With r2SCAN with HSE06 band edges, we obtain for Sc3Ti on an a-Al2O3 substrate (remark: a learned potential made the glass; doubtful) an EF − Ev at the interface of 4.933 eV.